First-principles data

We ran RPBE on the (001) surface of Hf2SiAs3 (P-4m2) and found that its adsorption energy of H by RPBE is -0.20 eV, its adsorption energy of OH by RPBE is 0.37 eV and its adsorption energy of H less that of OH by RPBE is -0.57 eV.
When the (0 0 1) facet of MgCuGe (P4/nmm) is calculated with RPBE, the adsorption energy of H by RPBE is 0.14 eV.